Cs₃Bi in Fm-3m / r2SCAN+rVV10 / volume of the conventional unit cell (Z = 4): 785.6 Å³ / volume per atom: 49.10 Å³
MgScGaO₄ in R3m / DFT-PBE / volume of the conventional unit cell (hexagonal axes): 242.9 Å³ / number of formula units Z: 3
TlTeS in P1 / r2SCAN+rVV10 / volume of the conventional unit cell: 180.3 Å³ / number of atoms in the cell: 6 / volume per atom: 30.05 Å³
hcp Ru / r2SCAN+rVV10 / volume of the conventional unit cell (2 atoms): 26.83 Å³ / volume per atom: 13.42 Å³
Ni3Al in Fm-3m / DFT-PBEsol / volume of the conventional unit cell (16 atoms): 175.3 Å³
Sc₄Ag₂GaAl in P4/mmm / DFT-r2SCAN / volume of the conventional unit cell: 157.4 Å³ / number of formula units Z: 1
BaPdAl₂O₅ in C2 / DFT-HSE06 / volume of the conventional unit cell: 2089 Å³ / number of atoms in the cell: 144
ZrNi₂Si₂ in I4/mmm / HSE12s / volume of the conventional unit cell (10 atoms): 134.2 Å³ / volume per atom: 13.42 Å³
Sr₇Sn₁₀As₁₂ in P2/m / r2SCAN+rVV10 / volume of the conventional unit cell: 812.3 Å³ / number of atoms in the cell: 29
GeS2 in P42/nmc / PBE+D3(BJ) / volume of the conventional unit cell: 131.1 Å³ / number of atoms in the cell: 6 / volume per atom: 21.85 Å³
Cs3OCl in Cmcm / DFT-r2SCAN / volume of the conventional unit cell (Z = 4): 700.4 Å³
Ga₃AlPSb₃ in Amm2 / DFT-HSE06 / volume of the conventional unit cell: 429.0 Å³ / number of formula units Z: 2